{"compound": "orthorhombic calcium chromium nitride Ca3CrN4", "space_group": "Pnma, #62", "system": "hole transport", "method": "HSE06 + spin-orbit coupling", "Seebeck coefficient at 300 K (doping 1e+18 per cm³) [μV/K]": 580, "Seebeck coefficient at 300 K (doping 1e+19 per cm³) [μV/K]": 383, "Seebeck coefficient at 300 K (doping 1e+20 per cm³) [μV/K]": 194, "Seebeck coefficient at 300 K (doping 1e+21 per cm³) [μV/K]": 56}
{"compound": "K2PtTe2", "space_group": "Immm", "system": "holes", "method": "r2SCAN + spin-orbit coupling", "remark": "The undoped crystal's own electrons and holes change the coefficient by 10 μV/K or more up to 10¹⁹ per cm³ at 900 K, and the second set's often at heavier doping and lower temperature too. Those values, of which some even have their sign reversed, hang on the gap, and on giving electrons and holes the same relaxation time. r2SCAN usually makes a gap too narrow. HSE06 gives these bands a gap of 1.39 eV", "Seebeck coefficient at 300 K (doping 1e+18 per cm³) [μV/K]": 659, "Seebeck coefficient at 300 K (doping 1e+19 per cm³) [μV/K]": 462, "Seebeck coefficient at 300 K (doping 1e+20 per cm³) [μV/K]": 280, "Seebeck coefficient at 300 K (doping 1e+21 per cm³) [μV/K]": 142}
{"compound": "orthorhombic K(NH3)2NH2", "space_group": "C2221, #20", "system": "hole transport", "method": "HSE06 + spin-orbit coupling", "Seebeck coefficient at 300 K (doping 1e+18 per cm³) [μV/K]": 755, "Seebeck coefficient at 300 K (doping 1e+19 per cm³) [μV/K]": 557, "Seebeck coefficient at 300 K (doping 1e+20 per cm³) [μV/K]": 358, "Seebeck coefficient at 300 K (doping 1e+21 per cm³) [μV/K]": 161}
{"compound": "Hf3Pt4Bi2Sb2", "space_group": "I-42m", "system": "electrons", "method": "r2SCAN + spin-orbit coupling", "remark": "The undoped crystal's own electrons and holes change the coefficient by 10 μV/K or more up to 10¹⁸ per cm³ at 600 K and up to 10¹⁹ at 900 K, and the second set's often at heavier doping and lower temperature too. Those values hang on the gap, and on giving electrons and holes the same relaxation time. HSE06 gives these bands a gap of 0.71 eV", "Seebeck coefficient at 300 K (doping 1e+18 per cm³) [μV/K]": -368, "Seebeck coefficient at 300 K (doping 1e+19 per cm³) [μV/K]": -181, "Seebeck coefficient at 300 K (doping 1e+20 per cm³) [μV/K]": -55, "Seebeck coefficient at 300 K (doping 1e+21 per cm³) [μV/K]": -42}